At the GGA-PBE level, the barium calcium manganese phosphide Ba₂CaMnP₃ (space group Cmce, orthorhombic) shows a cell volume V (56 atoms) of 1556 Å³.
According to GGA-PBEsol, the aluminum antimonide AlSb has a cell volume V of 234.8 Å³ and a number of formula units Z of 4.
At the GGA-PBEsol level, the calcium zirconium molybdenum oxide CaZrMoO₆ (space group P312, trigonal) shows a cell volume V (9 atoms) of 119.5 Å³.
According to PET-OMAD-S+D3(BJ) (machine-learned potential), ScB₇N₈ (space group Amm2, orthorhombic) has a cell volume V of 308.9 Å³ and a number of atoms in the cell of 32.
At the GGA-PBEsol level, Heusler FeCo₂Ga shows a cell volume V of 181.3 Å³ and a number of atoms in the cell of 16.
At the PET-OMat-S+D3(BJ) (machine-learned potential) level, CsSrICl₂ (space group P4mm, tetragonal) shows a cell volume V (Z = 1) of 209.8 Å³.
At the r2SCAN+rVV10 level, the potassium lithium iron iodide K₂LiFeI₆ (space group P2₁/c, monoclinic) shows a cell volume V of 698.4 Å³ and a number of atoms in the cell of 20.
At the GGA-PBE level, hexagonal CsVCl3 (space group P63/mmc) shows a cell volume V of 287.2 Å³, a number of atoms in the cell of 10 and a volume per atom of 28.72 Å³.
According to r²SCAN, the magnesium tin oxide Mg₂Sn₃O₈ (space group R-3m, rhombohedral) has a cell volume V (hexagonal axes, Z = 6) of 936.8 Å³.
At the GGA-PBEsol level, the indium gallium arsenide InGa₃As₄ (space group P-4m2, tetragonal) shows a cell volume V of 191.9 Å³ and a number of formula units Z of 1.
According to GGA-PBEsol, TiMoCAs (space group P6₃mc, hexagonal) has a cell volume V of 103.1 Å³ and a number of formula units Z of 2.
According to optB88-vdW+U, the lutetium cobalt silicide LuCoSi (space group P4/nmm, tetragonal) has a cell volume V of 97.98 Å³ and a number of formula units Z of 2.
According to PBEsol+U, HfZrN₂O (space group I4mm, tetragonal) has a cell volume V of 172.8 Å³ and a number of formula units Z of 2.
According to GGA-PBEsol, Si₃GeO₈ (space group P-4m2, tetragonal) has a cell volume V of 215.9 Å³ and a number of formula units Z of 1.
At the r²SCAN level, HfTiO4 (space group Pca21) shows a cell volume V (24 atoms) of 259.7 Å³ and a volume per atom of 10.82 Å³.
According to GGA-PBEsol, InGa₄PAs₄ (space group R3m, rhombohedral) has a cell volume V (hexagonal axes) of 695.7 Å³, a number of formula units Z of 3 and a volume per atom of 23.19 Å³.
According to GGA-PBEsol, Ga5As4Sb (space group Imm2) has a cell volume V (20 atoms) of 475.1 Å³.
At the r²SCAN level, the strontium oxide SrO₂ (space group Immm, orthorhombic) shows a cell volume V (Z = 2) of 91.25 Å³.
At the r2SCAN+U level, the barium copper iron oxide Ba₂Cu₂FeO₆ (space group C2/m, monoclinic) shows a cell volume V of 306.0 Å³ and a number of formula units Z of 2.
According to r²SCAN, ZnAl₂GeN₄ (space group I-42m, tetragonal) has a cell volume V (16 atoms) of 173.6 Å³.
According to r²SCAN, Rh5Cu2Ga3 (space group R-3m) has a cell volume V (hexagonal axes, 30 atoms) of 394.5 Å³.
According to PBE+D3(BJ), the tin titanium sulfide SnTiS₄ (space group P-3m1, trigonal) has a cell volume V (6 atoms) of 122.9 Å³.
At the PET-OMat-S (machine-learned potential) level, the sodium lithium magnesium fluoride NaLiMg₂F₆ (space group Amm2, orthorhombic) shows a cell volume V of 219.9 Å³ and a number of atoms in the cell of 20.
According to PET-MAD-S 1.6 (machine-learned potential), HfNiGa (space group P-62m) has a cell volume V of 136.7 Å³ and a number of atoms in the cell of 9.
At the GGA-PBEsol level, RbKAgAs (space group P21/m) shows a cell volume V (8 atoms) of 243.9 Å³.
At the PET-OMAD-S (machine-learned potential) level, monoclinic HfO2 (space group P21/c) shows a cell volume V (Z = 4) of 135.9 Å³ and a volume per atom of 11.32 Å³.
At the r²SCAN level, Rb2TiO3 (space group I4mm) shows a cell volume V (12 atoms) of 215.5 Å³.
According to GGA-PBEsol, intermetallic Pb₂Cd (space group I4/mmm, tetragonal) has a cell volume V of 163.8 Å³ and a number of formula units Z of 2.
According to r2SCAN+rVV10, the potassium silver oxide KAgO₂ (space group C2/m, monoclinic) has a cell volume V (Z = 2) of 125.5 Å³.
According to GGA-PBEsol, RhCo3O (space group Pm-3m) has a cell volume V of 53.00 Å³ and a number of atoms in the cell of 5.
According to r²SCAN, the sodium cobalt iron oxide Na₂CoFe₂O₅ (space group Pc, monoclinic) has a cell volume V (Z = 2) of 265.4 Å³ and a volume per atom of 13.27 Å³.
At the r²SCAN level, the sodium lithium cobalt hydride Na₂LiCoH₆ (space group Fm-3m, cubic) shows a cell volume V of 338.5 Å³, a number of atoms in the cell of 40 and a volume per atom of 8.462 Å³.